First-principles data

monoclinic AlCu$_2$GaS$_2$Se$_2$ (space group C2, no. 5), N-on-Se substitution, at the chemical potential limit most favorable to the defect / r2SCAN with HSE06 band edges (remark: further charges may be stable) / formation energy for E$_F$ in the middle of the band gap 1.75 eV
tetragonal Ag$_2$CaO$_4$ (space group I4$_1$/a, no. 88), Ag-on-Ca antisite defect, host decomposition products as atomic reservoirs / r2SCAN with HSE06 band edges / formation energy for E$_F$ in the middle of the band gap 1.54 eV
cubic HfOS (space group P2$_1$3, no. 198), Fe-on-Hf substitution, at the chemical potential limit most favorable to the defect / r2SCAN with HSE06 band edges / formation energy for E$_F$ in the middle of the band gap 2.20 eV
B1 BaTe, Sb-on-Te substitution, at the chemical potential limit most favorable to the defect / r2SCAN+rVV10 with HSE06 band edges / formation energy for E$_F$ in the middle of the band gap 0.83 eV
monoclinic O$_5$SiSrTi (space group C2/c, no. 15), La-on-Sr substitution, at the chemical potential limit most favorable to the defect / r2SCAN with HSE06 band edges (remark: further charges may be stable) / formation energy for E$_F$ in the middle of the band gap -1.81 eV
B-O$_5$Ta$_2$ (space group C2/c, no. 15), O self-interstitial, at the chemical potential limit most favorable to the defect / r2SCAN with HSE06 band edges / formation energy for E$_F$ in the middle of the band gap 3.00 eV
rhombohedral RbS$_2$Y (space group R$\bar{3}$m, no. 166), Y-on-Rb antisite defect, at the chemical potential limit most favorable to the defect / r2SCAN+rVV10 with HSE06 band edges (remark: further charges may be stable) / formation energy for E$_F$ in the middle of the band gap -0.40 eV
rhombohedral CdSe$_5$Zn$_4$ (space group R3m, no. 160), Cr-on-Zn substitution, Wyckoff site 3a, (x, y, z) = (0, 0, 0.8), atomic chemical potentials minimizing the defect formation energy / r2SCAN with HSE06 band edges (remark: further charges may be stable) / formation energy for E$_F$ in the middle of the band gap 0.80 eV
pyrochlore Hf$_2$La$_2$O$_7$, La self-interstitial, at the chemical potential limit most favorable to the defect / r2SCAN with HSE06 band edges (remark: further charges may be stable) / formation energy for E$_F$ in the middle of the band gap 0.85 eV
hexagonal In$_2$P$_2$Sr (space group P6$_3$/mmc, no. 194), C-on-P substitution, at the chemical potential limit most favorable to the defect / r2SCAN+rVV10 with HSE06 band edges / formation energy for E$_F$ in the middle of the band gap 1.82 eV
tetragonal MgN$_2$Zr (space group I4$_1$/amd, no. 141), N vacancy defect, at the chemical potential limit most favorable to the defect / r2SCAN with HSE06 band edges (remark: further charges may be stable) / formation energy for E$_F$ in the middle of the band gap -0.56 eV
Sc4SeS5 (space group C2/m), N on Se's site, in the growth that favours it most / r2SCAN with HSE06 band edges (remark: further charges may be stable) / formation energy for E$_F$ in the middle of the band gap 2.12 eV
ZrO2 (space group Pca21), interstitial Co, in the growth that favours it most / r2SCAN with HSE06 band edges (remark: further charges may be stable) / formation energy for E$_F$ in the middle of the band gap 2.62 eV
monoclinic Cd$_2$Mg$_2$Se$_3$Te (space group C2, no. 5), Li-on-Cd substitution, at the chemical potential limit most favorable to the defect / r2SCAN+rVV10 with HSE06 band edges (remark: further charges may be stable) / formation energy for E$_F$ in the middle of the band gap 0.50 eV
tetragonal O$_3$SrTi (space group P4mm, no. 99), F-on-O substitution, 1b site (0.5, 0.5, 0.02), under growth conditions most favorable to the defect / r2SCAN with HSE06 band edges (remark: By its imaginary polar vibration the perfect crystal would distort at 0 K, and these numbers are for the undistorted form) / formation energy for E$_F$ in the middle of the band gap -1.51 eV
SrCuSF (space group P4/nmm), interstitial F, in the growth that favours it most / r2SCAN with HSE06 band edges (remark: further charges may be stable) / formation energy for E$_F$ in the middle of the band gap 1.31 eV
hexagonal BaGeO$_9$Si$_3$ (space group P$\bar{6}$c2, no. 188), P-on-Si substitution, at the chemical potential limit most favorable to the defect / r2SCAN with HSE06 band edges / formation energy for E$_F$ in the middle of the band gap 0.63 eV
cubic NaPrTe$_2$ (space group Fd$\bar{3}$m, no. 227), H interstitial, at the chemical potential limit most favorable to the defect / r2SCAN+rVV10 with HSE06 band edges / formation energy for E$_F$ in the middle of the band gap 1.75 eV
alpha-Bi2O2(SeO3) (space group Aem2), Mg on Bi's site, site 4c at 0.38 0.25 0.47, in the growth that favours it most / r2SCAN+rVV10 with HSE06 band edges (remark: further charges may be stable) / formation energy for E$_F$ in the middle of the band gap 0.61 eV
zinc-blende MgSe, F-on-Se substitution, at the chemical potential limit most favorable to the defect / r2SCAN+rVV10 with HSE06 band edges / formation energy for E$_F$ in the middle of the band gap 1.02 eV
orthorhombic InLiMg$_2$Se$_4$ (space group Pmn2$_1$, no. 31), Mg-on-In antisite defect, at the chemical potential limit most favorable to the defect / r2SCAN+rVV10 with HSE06 band edges (remark: further charges may be stable) / formation energy for E$_F$ in the middle of the band gap 0.36 eV
Ba6Sc2Al4O15 (space group P2/c), N on O's site, site 2e at 0 0.72 0.25, in the growth that favours it most / r2SCAN with HSE06 band edges (remark: further charges may be stable) / formation energy for E$_F$ in the middle of the band gap 1.67 eV
GeSi2As3 (space group C2/m), As vacancy, site 4i at 0.34 0 0.95, in the growth that favours it most / r2SCAN+rVV10 with HSE06 band edges (remark: further charges may be stable) / formation energy for E$_F$ in the middle of the band gap 1.87 eV
triclinic B$_6$Ba$_3$O$_{16}$Si$_2$ (space group P$\bar{1}$, no. 2), B vacancy defect, most favourable growth environment for this defect, position 2i, (x, y, z) = (0.48, 0.09, 0.25) / r2SCAN with HSE06 band edges (remark: further charges may be stable) / formation energy for E$_F$ in the middle of the band gap 1.61 eV